Computed values

FeN4 (P-1, No. 2) was studied in PBEsol+DMFT, where its electronic heat capacity coefficient γ equals 5.480 mJ/(mol K²).

VSn2Se6 (C2/m) (+3% uniaxial strain along [010], other dimensions held) was studied in PBEsol+DMFT, where its electronic heat capacity coefficient γ equals 33.696 mJ/(mol K²).

Within PBEsol+DMFT, a (110)-oriented surface of Ni2W (Immm, No. 71) (4.2 Å thick film) is found to have an electronic heat capacity coefficient γ of 7.575 mJ/(mol K²).

Within PBEsol+DMFT, C12H12I4CuN2 (P-1, No. 2) is found to have an electronic heat capacity coefficient γ of 4.62 mJ/(mol K²).

Within PBEsol+DMFT, B2 RuTi (uniaxially strained by -0.5% along [111]) is found to have an electronic heat capacity coefficient γ of 1.316 mJ/(mol K²).

Mn5Fe (P4/mmm, No. 123) was studied in PBEsol+DMFT, where its electronic heat capacity coefficient γ equals 43.428 mJ/(mol K²).

A (110)-oriented surface of MoWGe2Si2 (P4/mmm, No. 123) (4.6 Å thick film) was studied in PBEsol+DMFT, where its electronic heat capacity coefficient γ equals 14.250 mJ/(mol K²).

Cr3Si (Pm-3n) (+1% biaxial strain in the (001) plane) was studied in PBEsol+DMFT, where its electronic heat capacity coefficient γ equals 8.188 mJ/(mol K²).

Within PBEsol+DMFT, a (10-10)-oriented surface of Pt2RuSc3 (P-3m1, No. 164) (3.9 Å thick film) is found to have an electronic heat capacity coefficient γ of 7.296 mJ/(mol K²).

RhSrGe3 (I4mm, No. 107) was studied in PBEsol+DMFT, where its electronic heat capacity coefficient γ equals 4.195 mJ/(mol K²).

V6SiAs (Pm-3) was studied in PBEsol+DMFT, where its electronic heat capacity coefficient γ equals 30.104 mJ/(mol K²).

Within PBEsol+DMFT, NbS2 (R-3m, No. 166) is found to have an electronic heat capacity coefficient γ of 5.319 mJ/(mol K²). Experimentally, NbS2 (phase not stated) has a Sommerfeld coefficient of 10.71 mJ/(mol K²).